Calculated properties

Q: What does r2SCAN+rVV10+SOC give for Au on the Pt site (site 1 of 3) in Pt3Ni2CuAl9 (No. 156) (substitution level 1/9)?
A: The density of states N(E) averaged over approximately EF ± 0.4 eV is 0.190 states/eV per atom.

Task: estimate the DFT-r2SCAN result for amorphous Hf0.5Mg0.5O0.91N0.39 on InGaAs2 (remark: a learned potential made the glass; this method failed its lab check).
Answer: volumetric mass density of the gate dielectric 6.970 g/cc and high-frequency dielectric constant of the insulator 4.348

Q: What does PBE0 give for GeSb2O5 (No. 36)?
A: The theoretical smallest direct gap is 4.36 eV, the D_calc is 5.58 g/cc and the energy relative to the most stable decomposition products is 64 meV atom⁻¹.

Q: What does r2SCAN+rVV10 give for CaLa2YSb4 (P2/m)?
A: The density of states at the Fermi level with spin-orbit coupling is 0.50 per eV per atom.

Task: estimate the r2SCAN+rVV10 result for CsYbCoS3 (Cmcm).
Answer: net magnetization 0.00 Bohr magnetons per atom

Q: What does r2SCAN with HSE06 band edges give for F on the O site in Ca4AsPO (No. 107) (in the growth regime where the defect forms most readily)?
A: The formation energy at the VBM for charge state +1 is -1.22 eV and the formation energy at the VBM for charge state 0 is 0.80 eV.

Task: estimate the DFT-r2SCAN result for La2MnVS6 (No. 14).
Answer: Mn–S nearest-neighbor distance 2.37 angstrom, V–S nearest-neighbor distance 2.39 angstrom and La–S nearest-neighbor distance 2.88 angstrom

Q: What does DFT-r2SCAN give for YMg14Fe (No. 38)?
A: The theoretical band gap is 0.00 eV.

Q: What does r2SCAN+rVV10 give for TaWTe (P4/nmm)?
A: The D_calc is 13.21 g/cc, the cohesive energy is 6.47 eV per atom and the DOS at EF is 0.466 per eV per atom.

Q: What does DFT-r2SCAN give for a neutral Mg-site vacancy in Ba2MgB6O12 (No. 148) (under magnesium-rich conditions)?
A: The total magnetic moment change ΔM is 0.0 μB.

Q: What does DFT-r2SCAN give for Ba2Pd3PtGa4 (P-4m2)?
A: The density of states at the Fermi level with spin-orbit coupling is 0.53 per eV per atom.

Task: estimate the r2SCAN+rVV10 result for BiIn3Te6 (No. 11).
Answer: bulk modulus B 25 GPa